First-principles data

monoclinic Zn3AsBr2Cl in Pm | B1WC (remark: doubtful: it includes the strain energy of another functional's geometry) | formation energy referenced to the Pm phases of Zn3AsCl3 and Zn3AsBr3: -5.099 meV/atom